{"formula": "stannite HgCu2SiTe4", "sg": "I-42m, no. 121", "case": "missing Cu atom", "xc": "r²SCAN+rVV10 with HSE06 band edges", "transition level ε(0/1-) measured from the VBM [eV]": 0.02, "transition level ε(0/1-) measured down from the CBM [eV]": 0.82}
{"formula": "amorphous Si4O5N2", "case": "Ta on Si's site, mean over sites", "xc": "HSE06", "remark": "this method failed its lab check in oxides; a learned potential made the glass; HSE06 spreads holes too much in silica", "transition level ε(1+/0) measured from the VBM [eV]": 3.07, "transition level ε(1+/0) measured down from the CBM [eV]": 2.39, "transition level ε(0/1-) measured from the VBM [eV]": 3.93, "transition level ε(0/1-) measured down from the CBM [eV]": 1.52}
{"formula": "copper scandium hafnium sulfide CuScHfS4", "sg": "Imma, no. 74", "case": "Zr substituting for Sc", "xc": "DD-RSH-CAM", "remark": "further charges may be stable", "transition level ε(1+/0) measured from the VBM [eV]": 1.20, "transition level ε(1+/0) measured down from the CBM [eV]": 0.00}
{"formula": "sodium samarium selenide NaSmSe2", "sg": "R-3m, no. 166", "case": "missing Se atom", "xc": "DD-RSH-CAM", "remark": "further charges may be stable; 4f levels left out", "transition level ε(2+/1+) measured from the VBM [eV]": 2.14, "transition level ε(2+/1+) measured down from the CBM [eV]": 0.87, "transition level ε(1+/0) measured from the VBM [eV]": 2.81, "transition level ε(1+/0) measured down from the CBM [eV]": 0.20}
{"formula": "Mg3CdTe4", "sg": "P-4m2", "case": "Cd on Te's site, site 2g at 0 0.5 0.63", "xc": "r²SCAN+rVV10 with HSE06 band edges", "transition level ε(2+/1+) measured from the VBM [eV]": 1.26, "transition level ε(2+/1+) measured down from the CBM [eV]": 1.51, "transition level ε(1+/0) measured from the VBM [eV]": 1.38, "transition level ε(1+/0) measured down from the CBM [eV]": 1.39, "transition level ε(0/1-) measured from the VBM [eV]": 2.28, "transition level ε(0/1-) measured down from the CBM [eV]": 0.49}
{"formula": "dibismuth tritelluride", "sg": "C2/m, no. 12", "case": "Sb substituting for Te, 4i Wyckoff site with reduced coordinates (0.43, 0, 0.14)", "xc": "HSE06", "transition level ε(1+/0) measured from the VBM [eV]": 0.54, "transition level ε(1+/0) measured down from the CBM [eV]": 0.00}
{"formula": "sinoite (disilicon dinitride oxide)", "case": "antisite N on the O sublattice", "xc": "r2SCAN", "transition level ε(1+/0) measured from the VBM [eV]": -0.16, "transition level ε(0/1-) measured from the VBM [eV]": 1.49}
{"formula": "CdP2", "sg": "I4122", "case": "interstitial H", "xc": "r²SCAN with HSE06 band edges", "remark": "further charges may be stable", "transition level ε(1+/1-) measured from the VBM [eV]": 1.34, "transition level ε(1+/1-) measured down from the CBM [eV]": 0.03}
{"formula": "monoclinic gallium sesquioxide", "case": "Li substituting for Ga adjacent to Cl substituting for O", "xc": "PBE0", "transition level ε(1+/0) measured from the VBM [eV]": 1.42, "transition level ε(0/1-) measured from the VBM [eV]": 1.70}
{"formula": "La2O2(O2)", "sg": "C2/m", "case": "N on O's site, site 4i at 0.43 0 0.57", "xc": "HSE06", "transition level ε(1+/0) measured from the VBM [eV]": 2.02, "transition level ε(1+/0) measured down from the CBM [eV]": 3.26, "transition level ε(0/1-) measured from the VBM [eV]": 2.84, "transition level ε(0/1-) measured down from the CBM [eV]": 2.44}
{"formula": "Cu6SnWSe8", "sg": "F-43m", "case": "Sn on Cu's site", "xc": "DD-RSH-CAM", "remark": "further charges may be stable", "transition level ε(1+/0) measured from the VBM [eV]": 1.43, "transition level ε(1+/0) measured down from the CBM [eV]": 0.02}
{"formula": "mercury cadmium selenide HgCd2Se3", "sg": "Cc, no. 9", "case": "Li substituting for Hg", "xc": "r²SCAN+rVV10 with HSE06 band edges", "transition level ε(0/1-) measured from the VBM [eV]": 0.04, "transition level ε(0/1-) measured down from the CBM [eV]": 0.90}